Calculations on hexagonal HoRh3Si2 in P6/mmm with DFT-r2SCAN yield an energy above hull of 54 meV/atom, a states at Fermi level of 0.24 per eV per atom, an unenhanced Sommerfeld coefficient of 3.42 mJ/(mol K²) and a density of 9.31 g/cm³.